HfZrSi2O8 [I-4m2] / PBE / unit cell volume: 266.0 Å³ / number of atoms in the cell: 24
HfPd2Te4Se2 [P3m1] / PBE+D3(BJ) / unit cell volume: 215.0 Å³ / number of atoms in the cell: 9
Ca$_{2}$AgBiS$_{4}$ (calcium silver bismuth sulfide) [P2/m] / r2SCAN / unit cell volume: 183.6 Å³ / number of atoms in the cell: 8
BaSrNi$_{2}$Si$_{2}$ (barium strontium nickel silicide) [Imma] / MACE-MPA-0 (machine-learned potential) (remark: doubtful: it relaxed to a cell whose proportions differ from the given one's by over 8%) / unit cell volume: 613.1 Å³ / number of atoms in the cell: 24 / volume per atom: 25.55 Å³
Nb3CoAl3Ge2 [P-62m] / HSE12 / unit cell volume: 134.0 Å³ / number of atoms in the cell: 9
MnP-type platinum monosilicide / PBE / unit cell volume: 123.0 Å³ / number of formula units Z: 4 / volume per atom: 15.37 Å³
Zn$_{5}$S$_{4}$Se [I-4] / PBEsol / unit cell volume: 396.0 Å³ / number of atoms in the cell: 20
WC-type HfS [P-6m2] / HSE06 / unit cell volume: 34.06 Å³ / number of formula units Z: 1 / volume per atom: 17.03 Å³
demicheleite-(Br) (bismuth thiobromide) [Pnma] / PBE+D3 / unit cell volume: 333.7 Å³ / number of formula units Z: 4 / volume per atom: 27.81 Å³
CdZnTe$_{2}$ (cadmium zinc telluride) [R3m] / Stillinger-Weber (force field) / unit cell volume (hexagonal axes): 744.4 Å³ / number of formula units Z: 6
Sn$_{4}$GeS$_{2}$Se$_{8}$ [P3m1] / rev-vdW-DF2 / unit cell volume (15 atoms): 372.7 Å³
Rb$_{2}$BaCaF$_{6}$ (rubidium barium calcium fluoride) [P2$_{1}$] / r2SCAN / unit cell volume (20 atoms): 402.4 Å³ / volume per atom: 20.12 Å³
Hf$_{2}$ZrRu$_{3}$Co$_{3}$Al$_{3}$ [Imm2] / r2SCAN / unit cell volume: 344.6 Å³ / number of formula units Z: 2
Ga$_{4}$AlAs$_{5}$ (gallium aluminum arsenide) [I-4] / r2SCAN / unit cell volume: 455.4 Å³ / number of atoms in the cell: 20 / volume per atom: 22.77 Å³
CdHgTe2 [P3m1] / PBEsol / unit cell volume (4 atoms): 137.4 Å³
Ag2Zn2AlGaSe6 [P1] / MACE-MPA-0 (machine-learned potential) / unit cell volume (12 atoms): 300.2 Å³